We ran r2SCAN+U on Ba2VO(PO4)2 (C2/c, No. 15) (at T = 300 K) and found that its median speed (heat carriers along the best direction) is 1.9 km/s and its median lifetime (heat carriers along the best direction) is 1.2 ps.
We ran r2SCAN shifted to the HSE06 gap on PbHF3 (P2_1/m, No. 11) and found that its onset of direct absorption at 1 per μm is 6.24 eV, its calculated onset above band gap is 0.39 eV, its onset of direct absorption at 10 per μm is 6.59 eV, its direct absorption at 589 nm is 0.00 per μm and its efficiency of an ideal solar cell 0.5 μm thick by direct absorption is 0.0 %.
We ran r2SCAN+U on Mn2SnF6 (C2/m, No. 12) and found that its nearest neighbours (Mn–F) is 2.07 Å and its nearest neighbours (Sn–F) is 2.39 Å.
We ran PET-OMAD-S (machine-learned potential) on MgAg2SnS4 (I-42m, No. 121) and found that its shear modulus (Hill average) is 17.56 GPa, its Young's modulus (Hill average) is 47.76 GPa, its elastic constant C11 is 69.66 GPa, its elastic constant C12 is 50.21 GPa, its elastic constant C13 is 49.74 GPa and its elastic constant C33 is 72.77 GPa.
When 1L-PtTeS/1L-HfS2 is calculated with r2SCAN+rVV10, the binding energy is 14.52 meV/Å², the spacing is 3.264 Å and the interface dipole is 0.062 eV.
When Mg2Ni3Si Laves phase is calculated with r²SCAN, the resistivity at 300 K (a) is 24 μΩ cm and the resistivity at 300 K (c) is 6.9 μΩ cm.
We ran r²SCAN on Zr2Mo3Cr (R-3m) and found that its resistivity times mean free path along worst axis is 41.5 ×10⁻¹⁶ Ω m².
When the (100) facet of SrZnGa2Sn (Imm2, No. 44) (8.9 Å thick film) is calculated with PET-OMat-S (machine-learned potential), the surface energy is 0.48 J/m2.
When CsCaIrH6 (F-43m, No. 216) is calculated with RPA@r2SCAN, the formation energy is -0.38 eV/atom.
When chalcopyrite CuAlSe2 (at T = 300 K) is calculated with r²SCAN, the median free path (heat carriers) is 150 nm, the median speed (heat carriers) is 2.5 km/s and the median lifetime (heat carriers) is 53 ps.
We ran r²SCAN on MgRhCu2 (F-43m, No. 216) and found that its permittivity at 633 nm (ε1) is -7.7 and its permittivity at 633 nm (ε2) is 16.
We ran r2SCAN+U on K3ZnFe2F9 (C2, No. 5) and found that its volume is 13.8 Å³/atom.
When C interstitial migration in GaP (zinc-blende, q=0) is calculated with HSE06, the migration barrier (in all three dimensions) is 0.92 eV.
When ZrCoSi (Pnma, No. 62) is calculated with r²SCAN, the vibrational free energy (50 K) is 43 meV/atom, the vibrational free energy (100 K) is 42 meV/atom, the vibrational free energy (200 K) is 29 meV/atom, the vibrational free energy (298 K) is 7 meV/atom, the vibrational free energy (600 K) is -101 meV/atom and the vibrational free energy (1000 K) is -303 meV/atom.
We ran r2SCAN+rVV10 shifted to the HSE06 gap on Rb2Tl2Se2S (C2/m, No. 12) and found that its refractive index at long wavelengths is 3.58, its electronic permittivity is 12.8, its birefringence at long wavelengths is 2.821, its birefringence at 589 nm is 3.359, its onset of direct absorption at 1 per μm is 0.65 eV and its calculated onset above band gap is 0.18 eV.
When TiGeF6 (Fm-3m, No. 225) is calculated with r2SCAN+U, the energy above hull is 61 meV/atom and the density is 2.83 g/cm³.
When V_Li^× in a sheet of LiZnCl3 (40-atom simulation cell) is calculated with HSE06 (remark: doubtful), the electron affinity is 8.30 eV.
When RbLiFeBr4 (I-4, No. 82) is calculated with HSE06, the calculated least direct gap is 3.67 eV.
Measurements on K2PdCl4 (P4/mmm) find a = 7.05, c = 4.11 Å (H1_5 type) and a density of 2.67 g/cm³ (298 K). When K2PdCl4 (P4/mmm, No. 123) is calculated with PBEsol, the lattice constant a is 6.960 Å, the density is 2.756 g/cm³ and the mean distance to the nearest neighbour is 2.554 Å.
We ran r²SCAN on MgInGa3 (P2_1/c, No. 14) and found that its mean Bader charge (Mg) is 1.55 e, its mean Bader charge (In) is 0.14 e and its mean Bader charge (Ga) is -0.57 e.
We ran r²SCAN on Ti6Ir5Ge (C2/m) and found that its plasma frequency is 2.24 eV, its rms Fermi velocity is 2.51 ×10⁵ m/s, its resistivity times mean free path is 27.3 ×10⁻¹⁶ Ω m², its lowest plasma frequency is 1.78 eV, its highest plasma frequency is 2.48 eV and its resistivity times mean free path along best axis is 24.1 ×10⁻¹⁶ Ω m².
We ran r2SCAN+rVV10 on Pm(0001)/Sr3V2O8(0001) and found that its shortest distance across is 2.36 Å and its interface dipole is 2.68 eV.
We ran r2SCAN+rVV10 on C26H24N2O6 (P-1, No. 2) and found that its electron mass (at 10° from [110]) is 3.3 m_e, its electron mass (at 10° from [101]) is 8.8 m_e and its electron mass (at 19° from [1−1−1]) is 14 m_e.
We ran r²SCAN on Zr3Zn3Al2 (Cmcm, No. 63) and found that its reflectance (450 nm) is 41 %, its reflectance (550 nm) is 47 %, its reflectance (633 nm) is 53 % and its reflectance (650 nm) is 55 %.